VO2(B) (space group C2/m) by r2SCAN+U => conventional cell volume 273.1 Å³, number of formula units Z 8
Ta$_{3}$WSi$_{8}$ (space group Immm, No. 71) by PBE => conventional cell volume 347.2 Å³, number of atoms in the cell 24
InB$_{2}$NSb$_{2}$ (space group P3m1, No. 156) by rMS-RPBEl => conventional cell volume (Z = 1) 107.8 Å³
Cu2O (space group Pn-3m) by LDA => conventional cell volume 74.28 Å³, number of formula units Z 2